Calculated properties

Within r²SCAN, ScNbMn4 (R3m) is found to have a logarithmic volume derivative of the magnetic moment of 1.63 and a bulk modulus of 68.0 GPa.
ScMgFe4 (F-43m) was studied in r²SCAN, where its logarithmic volume derivative of the magnetic moment equals 0.81 and its bulk modulus equals 100 GPa.
Within r²SCAN, C15 Co2Hf is found to have a logarithmic volume derivative of the magnetic moment of 1.53 and a bulk modulus of 184 GPa. Measurements on it find a bulk modulus of 167 GPa.
Within r²SCAN, AlIrMn2 (F-43m) is found to have a logarithmic volume derivative of the magnetic moment of 0.82 and a bulk modulus of 146 GPa.
Within r²SCAN, InIrNi2B (P4/mmm) is found to have a logarithmic volume derivative of the magnetic moment of 9.76 and a bulk modulus of 198 GPa.
Within r²SCAN, AlCr2V2 (R-3m) is found to have a logarithmic volume derivative of the magnetic moment of 3.42 and a bulk modulus of 97.9 GPa.
Al2Y4S (C2/m) was studied in r²SCAN, where its logarithmic volume derivative of the magnetic moment equals 0.76 and its bulk modulus equals 64.7 GPa.
Al2Rh3La5 (I213) was studied in r²SCAN, where its logarithmic volume derivative of the magnetic moment equals 1.72 and its bulk modulus equals 68.0 GPa.
Within r2SCAN+U, Ni2BiO4 (Fd-3m) is found to have a logarithmic volume derivative of the magnetic moment of 0.23 and a bulk modulus of 159 GPa.
Ce2BaRb3S6 (C2/m) was studied in r2SCAN+rVV10, where its logarithmic volume derivative of the magnetic moment equals 0.33 and its bulk modulus equals 38.9 GPa.
Zr2Co3Ni (R-3m) was studied in r²SCAN, where its logarithmic volume derivative of the magnetic moment equals 1.74 and its bulk modulus equals 155 GPa.
Within r²SCAN, Co5Ni (Amm2) is found to have a logarithmic volume derivative of the magnetic moment of 0.59 and a bulk modulus of 224 GPa.